Computed values

Task: estimate the optB86b-vdW result for rhombohedral GaSiS (R-3m, No. 166).
Answer: volume of the conventional unit cell (hexagonal axes) 389.0 Å³ and number of formula units Z 6

Q: What does DFT-r2SCAN give for cubic CaMgPt2 (Fm-3m, No. 225)?
A: The volume of the conventional unit cell is 290.7 Å³, the number of formula units Z is 4 and the volume per atom is 18.17 Å³.

Task: estimate the DFT-PBEsol result for tetragonal SrTi2SnO6 (P4/mmm, No. 123).
Answer: volume of the conventional unit cell (Z = 1) 118.6 Å³ and volume per atom 11.86 Å³

Q: What does DFT-r2SCAN give for CsOCN (P4mm)?
A: The volume of the conventional unit cell is 89.52 Å³ and the number of atoms in the cell is 4.